ordered Ta0.5Nb0.5Ni (Imma) was studied in r2SCAN, where its cell volume V equals 229.1 Å³ and its number of atoms in the cell equals 16.

Mg3 Te4 Zn1 (Pmn2_1) was studied in r²SCAN+rVV10, where its cell volume V equals 513.3 Å³ and its number of formula units Z equals 2.

Within r2SCAN, Cr2 Cu1 O8 Rb1 (C2/m) is found to have a cell volume V (24 atoms) of 362.9 Å³.

palladium monotelluride (Cmcm) was studied in PBEsol, where its cell volume V equals 179.6 Å³ and its number of formula units Z equals 4.

Within r2SCAN, Rb2LaReN4 (I-4) is found to have a cell volume V of 344.4 Å³ and a number of formula units Z of 2.

Re3B (Cmcm) was studied in PBE+rVV10L, where its cell volume V (16 atoms) equals 199.7 Å³.

O3-sodium cobalt oxide (R-3m) was studied in MACE-MPA-0 (machine-learned potential), where its cell volume V (hexagonal axes, Z = 3) equals 120.1 Å³.

γ-gallium selenide was studied in PBE+D3(BJ), where its cell volume V (hexagonal axes, 12 atoms) equals 293.3 Å³.

LiMgPdSn-type MnFeCoGe was studied in r2SCAN, where its cell volume V (16 atoms) equals 182.4 Å³.

Within PBEsol, Ga2Al2SbP3 (Pm) is found to have a cell volume V of 355.2 Å³, a number of atoms in the cell of 16 and a volume per atom of 22.20 Å³.

Hf3 Ir1 Zr2 (R-3m) was studied in PBEsol, where its cell volume V (hexagonal axes, 18 atoms) equals 371.7 Å³.

Within MS2, Al2 Ga1 (I4/mmm) is found to have a cell volume V (6 atoms) of 99.39 Å³ and a volume per atom of 16.56 Å³.

Within PBEsol, MgBe2Hg9S6Te6 (Cm) is found to have a cell volume V (48 atoms) of 1314 Å³ and a volume per atom of 27.38 Å³.

Within rVV10, Hf3 S3 Se2 Te1 (P1) is found to have a cell volume V (9 atoms) of 230.6 Å³ and a volume per atom of 25.62 Å³.

Within r2SCAN, N2 Sc1 Zr1 (P4/nmm) is found to have a cell volume V of 93.68 Å³, a number of formula units Z of 2 and a volume per atom of 11.71 Å³.

Ag1 Nb3 O28 Y12 (P2) was studied in HSE06, where its cell volume V (Z = 1) equals 578.2 Å³ and its volume per atom equals 13.14 Å³.

YbCu (Pnma) was studied in r2SCAN, where its cell volume V (Z = 4) equals 172.2 Å³.

Within PET-OMat-S (machine-learned potential), ordered ZnTe0.25Se0.75 (P-43m) is found to have a cell volume V of 200.7 Å³, a number of atoms in the cell of 8 and a volume per atom of 25.09 Å³.

Ga4 Hf1 V1 (Pmmm) was studied in PBE, where its cell volume V (6 atoms) equals 100.4 Å³.

Al1 As1 Be1 Te1 (R3m) was studied in r²SCAN+rVV10, where its cell volume V (hexagonal axes) equals 271.8 Å³, its number of atoms in the cell equals 12 and its volume per atom equals 22.65 Å³.

Within r²SCAN+rVV10, NaOs2O2Br6 (Immm) is found to have a cell volume V of 502.5 Å³ and a number of atoms in the cell of 22.

Ag3 Zr4 (I4/mmm) was studied in PBEsol, where its cell volume V equals 279.3 Å³ and its number of formula units Z equals 2.

Within PBEsol, La5 Ru1 Te4 (I4/m) is found to have a cell volume V (Z = 2) of 633.2 Å³.

Within PBEsol, Ba3 N1 Tl1 (P6_3/mmc) is found to have a cell volume V (10 atoms) of 340.1 Å³.